First-principles data

Q: What does MS2 give for FeAl2O4 (space group #227) (remark: in its own antiferromagnetic order)?
A: The total magnetic moment is 0.00 μB/formula unit.

Q: What does GGA-PBEsol give for MgCdCo2O4 (space group #65) (remark: another spin order may be lower)?
A: The total magnetic moment is 5.71 μB/formula unit.